DFT results

DFT (r2SCAN) gives Mg4InBi [No. 123] a DOS at the Fermi level of 0.077 per eV per atom.

r²SCAN+rVV10 gives melt-quenched amorphous TiTaOx (Ti:Ta = 91:9) (remark: a learned potential made the glass) a mass density (ρ) of 4.43 g/cc.

r²SCAN+rVV10, against HSE06's band edges gives iron in an interstitial position in ordered CdSn0.5Ge0.5As2 [No. 82] a depth of the defect's deepest level from the nearer band edge of 0.18 eV.

DFT (r2SCAN) gives ordered Sc4.5In1.5N [No. 164] a net magnetic moment μ of 0.18 Bohr magnetons per atom.

DFT (r2SCAN) gives MgTiRhGa [No. 216] (600 K) a frequency at which the normalised accumulated lattice thermal conductivity for 100 nm crystallites reaches 50% of 90 cm⁻¹ and a frequency at which the normalised accumulated lattice thermal conductivity for 100 nm crystallites reaches 90% of 156 cm⁻¹.

hybrid DFT (HSE06) gives TiMnIrSn [No. 216] a cell volume per atom of 14.8 Å³/atom.

DFT (r2SCAN) predicts that CaPaF6 [No. 225] has an energy of the next same-spin conduction band above the lowest conduction band of 0.00 eV, an energy offset to the CBM of the other spin channel of 0.03 eV, a hole DOS mass m_dh of 32 m₀ and a VB effective density of states at 300 K of 4.5e+21 cm⁻³.

DFT (LDA) predicts that ScAg2Zn [No. 225] has a calculated band-gap energy of 0.00 eV.

r²SCAN+U gives Sr2MnAsO6 [No. 87] a depth of the other spin channel's band edge below the valence band maximum of 0.57 eV and a width of the fully spin-polarized energy window above the CBM of 1.40 eV.

r²SCAN+rVV10 predicts that GdScH2Br4 [No. 187] has a per-atom electron population of the occupied Gd(5d) states of 2.0, a per-atom electron population of the occupied Gd(4f) states of 7.1, a band center ε_4f − E_VBM of occupied Gd states of -3.87 eV, a per-atom electron population of the occupied Sc(3d) states of 1.7, a per-atom electron population of the occupied H(1s) states of 1.2 and a band center ε_1s − E_VBM of occupied H states of -2.73 eV.

HSE06+SOC gives holes in magnesium germanium phosphide (MgGeP2) [No. 115] a thermoelectric power at 300 K and a carrier density of 1e+18 cm⁻³ of 621 μV/K, a thermoelectric power at 300 K and a carrier density of 1e+19 cm⁻³ of 423 μV/K, a thermoelectric power at 300 K and a carrier density of 1e+20 cm⁻³ of 233 μV/K and a thermoelectric power at 300 K and a carrier density of 1e+21 cm⁻³ of 96 μV/K.

r²SCAN shifted to the HSE06 gap gives Na14Al4O13 [No. 14] an index of refraction at 21° to the a-axis for a wavelength of 589 nm of 1.57, a n(589 nm) at 51° from c of 1.58 and a refractive index n_b at 589 nm of 1.59.

HSE06+SOC gives holes in MgPdTeO6 [No. 163] a thermoelectric power at 900 K and a carrier density of 1e+18 cm⁻³ of 852 μV/K, a thermoelectric power at 900 K and a carrier density of 1e+19 cm⁻³ of 653 μV/K, a thermoelectric power at 900 K and a carrier density of 1e+20 cm⁻³ of 455 μV/K and a thermoelectric power at 900 K and a carrier density of 1e+21 cm⁻³ of 255 μV/K.

r²SCAN+rVV10 predicts that NH4VO2(HPO4) [Pca21] has a m_e* (DOS) of 14 m₀, an effective conduction band density of states (300 K) of 1.3e+21 cm⁻³, an energy difference between the first and second conduction bands of 0.00 eV, an effective mass of a hole (m*_h) of 5.5 m₀, a hole DOS mass m_dh of 6.2 m₀ and a VB effective density of states at 300 K of 3.9e+20 cm⁻³.

DFT (LDA) predicts that Hf3S4Se2 [No. 156] has a conduction-band effective mass of 0.55 m₀.

r²SCAN+U+rVV10 predicts that TiGeO3 [R-3] has a compression modulus of 49 GPa.

DFT (r2SCAN) predicts that NiRhAu2 [P4mm] has a d(log moment)/d(log volume) of 1.00 and an inverse volume compressibility of 176 GPa.

DFT (r2SCAN) predicts that ZnInAlO4 (110) [No. 63] (top layer ZnAl, then O) has a displacement of surface zinc atoms away from the middle of the slab of -0.24 Å and a displacement of surface aluminum atoms away from the middle of the slab of -0.38 Å.

r²SCAN+rVV10 predicts that Pd3Se4 [No. 166] has an unscreened plasma energy of the conduction electrons of 4.62 eV, a lowest unscreened intraband plasma energy over electric-field directions of 3.44 eV, a lowest plasmon energy of 18.08 eV, a localized surface plasmon resonance quality factor −ε_1/ε_2 at 633 nm of 0.78, a total solar absorptance of an opaque surface of 30 % and a visible transmittance T_vis at a film thickness of 10 nm of 23 %.

N12 gives Sc2Cu2S2TeSe [Cm] (remark: doubtful: the gap is so narrow that the bands may be inverted) a conduction-band effective mass of 1.28 m₀.

DFT (r2SCAN) predicts that ordered AlP0.5As0.5 [No. 160] (+2.25% equibiaxial strain in (0001), other strain components zero) has a calculated direct gap E_g,dir of 2.426 eV.

hybrid DFT (HSE06) predicts that Ba2AlS4 [No. 2] has a calculated smallest direct band-gap energy E_g,dir of 2.89 eV and a bandgap calculated with spin–orbit coupling (SOC) of 2.89 eV.

DFT (r2SCAN) predicts that Y3Ru2Cu [No. 123] has a principal component of the electric field gradient at the ruthenium site of 2.61 ×10²¹ V/m², a Ru-site field-gradient asymmetry parameter of 0.00, a Ru NQCC (absolute value) of 29.0 MHz, a maximum ruthenium nuclear quadrupole resonance (NQR) frequency of 8.71 MHz, a principal component of the electric field gradient at the copper site of -2.57 ×10²¹ V/m² and a Cu-site field-gradient asymmetry parameter of 0.00.

In the lab, Fe2O3 (hematite, R-3c) shows a Curie-Weiss temperature of -2000 K. DFT (r2SCAN) predicts that post-perovskite iron sesquioxide [No. 63] has a paramagnetic Curie temperature θ_p of -811 K and a magnon bandwidth of 115 meV.